crystal & space group & theory & result \\
\hline
rhombohedral Ni3ZnO7 & #148 & r²SCAN+U & size of the Ni NMR quadrupolar coupling CQ 5.40 MHz; max. NQR freq. (Ni) 2.82 MHz \\
YRhCu & P-6m2 & r2SCAN & size of the Cu NMR quadrupolar coupling CQ 24.5 MHz; max. NQR freq. (Cu) 12.3 MHz \\
CrNiAs2 & Pnnm & r2SCAN & size of the Ni NMR quadrupolar coupling CQ 7.41 MHz; max. NQR freq. (Ni) 3.78 MHz; principal EFG component Vzz at the As site 16.9 ×10²¹ V/m²; ηQ(As) 0.49; size of the As NMR quadrupolar coupling CQ 127 MHz; max. NQR freq. (As) 66.0 MHz \\
hexagonal V6HfGe6 & #191 & r2SCAN & size of the V NMR quadrupolar coupling CQ 7.86 MHz; max. NQR freq. (V) 1.60 MHz \\
rhombohedral Al2Ni15Ca2 & #166 & r2SCAN & size of the Al NMR quadrupolar coupling CQ 4.77 MHz; max. NQR freq. (Al) 1.43 MHz \\
monoclinic KSbPo2 & #15 & r²SCAN+rVV10 & size of the Sb NMR quadrupolar coupling CQ 163 MHz; max. NQR freq. (Sb) 43.5 MHz; principal EFG component Vzz at the Po site 107 ×10²¹ V/m²; ηQ(Po) 0.90 \\
monoclinic ScLa2Tl3S6 & #12 & r²SCAN+rVV10 & size of the Sc NMR quadrupolar coupling CQ 4.69 MHz; max. NQR freq. (Sc) 1.00 MHz \\
tetragonal AlPt6Hf & #123 & r2SCAN & size of the Al NMR quadrupolar coupling CQ 0.195 MHz; max. NQR freq. (Al) 0.058 MHz \\
hexagonal AlRu3La2 & #194 & r2SCAN & size of the Ru NMR quadrupolar coupling CQ 74.0 MHz; max. NQR freq. (Ru) 20.9 MHz; principal EFG component Vzz at the Al site -2.20 ×10²¹ V/m²; ηQ(Al) 0.00; size of the Al NMR quadrupolar coupling CQ 7.81 MHz; max. NQR freq. (Al) 2.34 MHz \\
tetragonal Ru2CoZr3 & #123 & r2SCAN & size of the Ru NMR quadrupolar coupling CQ 3.22 MHz; max. NQR freq. (Ru) 0.967 MHz \\
V6CrGa & Amm2 & r2SCAN & size of the Ga NMR quadrupolar coupling CQ 5.87 MHz; max. NQR freq. (Ga) 3.15 MHz \\
tetragonal Zn3CuPd4La2 & #115 & r2SCAN & size of the Cu NMR quadrupolar coupling CQ 2.02 MHz; max. NQR freq. (Cu) 1.01 MHz \\